Calculated properties

We ran derived from HSE06, and from the study of self-trapping (r2SCAN, with the carrier's self-interaction removed), with any spin-orbit correction on Li2SnF6 (lithium hexafluorostannate) [P42/mnm, #136] and found that its computed bandgap with any SOC correction, minus the depth of the electron polaron level is 4.25 eV.
When karrooite (magnesium dititanate) is calculated with derived from HSE06, and from the study of self-trapping (r2SCAN, with the carrier's self-interaction removed), with any spin-orbit correction, the computed bandgap with any SOC correction, minus the depth of the electron polaron level is 3.64 eV.